First-principles data

intermetallic LiRh2Ga in Fm-3m
functional: r²SCAN
real part of the dielectric function at 633 nm: -4.9
imaginary part of the dielectric function at 633 nm: 7.4